{"compound": "Ta2TiMoP4", "space_group": "P3m1", "method": "r2SCAN+SOC", "unit cell volume (8 atoms) [Å³]": 122.7}
{"compound": "YSn2", "space_group": "Cmcm", "method": "PBEsol", "unit cell volume (Z = 4) [Å³]": 302.1}
{"compound": "magnesium indium sulfide", "space_group": "R-3m", "method": "r2SCAN+rVV10", "unit cell volume (hexagonal axes) [Å³]": 496.2, "number of atoms in the cell": 21, "volume per atom [Å³]": 23.63}
{"compound": "Mn2RhTe6", "space_group": "P-31m", "method": "r²SCAN", "volume of the unit cell [Å³]": 239.8, "number of formula units Z": 1, "volume per atom [Å³]": 26.65}
{"compound": "ScAlN2", "space_group": "R-3m", "method": "PBE", "volume of the unit cell (hexagonal axes, 24 atoms) [Å³]": 240.1}
{"compound": "lithium thiogallate", "space_group": "P3m1", "method": "SevenNet-l3i5 (machine-learned potential)", "volume of the conventional unit cell (Z = 3) [Å³]": 265.4, "volume per atom [Å³]": 22.12}
{"compound": "HfAu6Ga", "space_group": "P4/mmm", "method": "PET-OMat-S (machine-learned potential)", "remark": "doubtful: it relaxed to a cell whose proportions differ from the given one's by over 8%", "unit-cell volume (Z = 1) [Å³]": 146.8}
{"compound": "PtCuAl4", "space_group": "P4/mmm", "method": "MACE-MPA-0 (machine-learned potential)", "cell volume V (Z = 1) [Å³]": 102.7, "volume per atom [Å³]": 17.11}
{"compound": "YZn2Ga2", "space_group": "P4/nmm", "method": "r²SCAN", "unit-cell volume [Å³]": 179.0, "number of atoms in the cell": 10, "volume per atom [Å³]": 17.90}
{"compound": "Nb4C2SiGe", "space_group": "P-6m2", "method": "r²SCAN", "cell volume [Å³]": 113.2, "number of formula units Z": 1}
{"compound": "Ni3Ti-type TiPd3", "method": "r²SCAN", "unit cell volume [Å³]": 236.3, "number of atoms in the cell": 16, "volume per atom [Å³]": 14.77}
{"compound": "CaZn2Sb2", "space_group": "P-3m1", "method": "PET-MAD-S 1.6 (machine-learned potential)", "cell volume V [Å³]": 127.3, "number of formula units Z": 1}
{"compound": "BiGeTe3", "space_group": "R-3", "method": "r2SCAN+rVV10", "volume of the conventional unit cell (hexagonal axes) [Å³]": 1017, "number of atoms in the cell": 30, "volume per atom [Å³]": 33.91}
{"compound": "Cd2Be2S3Se", "space_group": "Amm2", "method": "r²SCAN", "conventional cell volume [Å³]": 321.4, "number of formula units Z": 2}
{"compound": "MnAl2S2Se2", "space_group": "P1", "method": "PBEsol", "volume of the conventional unit cell [Å³]": 157.7, "number of formula units Z": 1}
{"compound": "Pd3Ni4Ge4Si", "space_group": "I4mm", "method": "WC", "cell volume (Z = 2) [Å³]": 329.8}
{"compound": "AuGeP", "space_group": "C2", "method": "r²SCAN", "volume of the unit cell [Å³]": 240.0, "number of atoms in the cell": 12}
{"compound": "Ba4SrAg", "space_group": "P21/m", "method": "r²SCAN", "unit cell volume [Å³]": 660.6, "number of atoms in the cell": 12}
{"compound": "Sr4Cd4Pb3Te3", "space_group": "Cm", "method": "PET-OMAD-S (machine-learned potential)", "conventional cell volume [Å³]": 888.4, "number of formula units Z": 2, "volume per atom [Å³]": 31.73}
{"compound": "RbLuTeS", "space_group": "R3m", "method": "r2SCAN+rVV10", "unit-cell volume (hexagonal axes) [Å³]": 362.8, "number of atoms in the cell": 12}
{"compound": "Y2IrPd3", "space_group": "R-3m", "method": "PBEsol", "volume of the conventional unit cell (hexagonal axes) [Å³]": 322.7, "number of formula units Z": 3, "volume per atom [Å³]": 17.93}
{"compound": "orthorhombic zinc tin nitride", "space_group": "Pna21", "method": "SevenNet-l3i5 (machine-learned potential)", "cell volume V [Å³]": 223.3, "number of atoms in the cell": 16, "volume per atom [Å³]": 13.96}
{"compound": "L12 Ni3Pt", "space_group": "Pm-3m", "method": "PBEsol", "volume of the conventional unit cell (4 atoms) [Å³]": 46.63, "volume per atom [Å³]": 11.66}
{"compound": "Co2PdGa3", "space_group": "P-3m1", "method": "r²SCAN", "unit cell volume [Å³]": 76.62, "number of atoms in the cell": 6}